First-principles data

Crystal  Space group  Functional  Result
Cd2SiTe4  I-42m  r2SCAN+rVV10  electrons per atom (filled shells, Cd 4d) 10; band centre from the valence band top (filled shells, Cd 4d) -8.26 eV; electrons per atom (filled shells, Si 3p) 2.5; electrons per atom (filled shells, Te 5s) 1.8; band centre from the valence band top (filled shells, Te 5s) -10.63 eV; electrons per atom (filled shells, Te 5p) 4.6
Ti4CBi2N  P-3m1  r2SCAN  electrons per atom (filled shells, Bi 6p) 3.4; band centre from the Fermi level (filled shells, Bi 6p) -3.66 eV; electrons per atom (filled shells, N 2p) 4.2; band centre from the Fermi level (filled shells, N 2p) -5.40 eV
La3Ir2CuIn3  P-62m  r2SCAN  electrons per atom (filled shells, Cu 3d) 9.7; band centre from the Fermi level (filled shells, Cu 3d) -3.20 eV; electrons per atom (filled shells, In 5s) 1.2; band centre from the Fermi level (filled shells, In 5s) -5.69 eV; electrons per atom (filled shells, In 5p) 2.1; band centre from the Fermi level (filled shells, In 5p) -2.55 eV
TlCuTcF6  P312  r2SCAN  electrons per atom (filled shells, Tc 4d) 4.6; band centre from the valence band top (filled shells, Tc 4d) -5.19 eV; electrons per atom (filled shells, F 2p) 5.6; band centre from the valence band top (filled shells, F 2p) -6.52 eV
SrNi2Ge2  I4/mmm  r2SCAN  electrons per atom (filled shells, Ni 3d) 8.9; band centre from the Fermi level (filled shells, Ni 3d) -2.06 eV; electrons per atom (filled shells, Ge 4s) 1.6; band centre from the Fermi level (filled shells, Ge 4s) -8.92 eV; electrons per atom (filled shells, Ge 4p) 3.3; band centre from the Fermi level (filled shells, Ge 4p) -3.09 eV
FePtCl6·6H2O  P-1  r2SCAN+U+rVV10  electrons per atom (filled shells, H 1s) 0.4; band centre from the valence band top (filled shells, H 1s) -8.79 eV; electrons per atom (filled shells, Cl 3p) 5.4; band centre from the valence band top (filled shells, Cl 3p) -3.48 eV
Sr4PbPt4O11  P-1  r2SCAN  electrons per atom (filled shells, Pb 6s) 1.7; band centre from the valence band top (filled shells, Pb 6s) -6.49 eV; electrons per atom (filled shells, Pb 6p) 1.2; band centre from the valence band top (filled shells, Pb 6p) -2.75 eV; electrons per atom (filled shells, Pt 5d) 8.0; band centre from the valence band top (filled shells, Pt 5d) -3.35 eV
Y4AsPTe2  P2/m  r2SCAN+rVV10  electrons per atom (filled shells, Y 4d) 2.1; electrons per atom (filled shells, As 4s) 1.5; band centre from the Fermi level (filled shells, As 4s) -11.40 eV; electrons per atom (filled shells, As 4p) 3.9; band centre from the Fermi level (filled shells, As 4p) -3.29 eV; electrons per atom (filled shells, P 3p) 4.0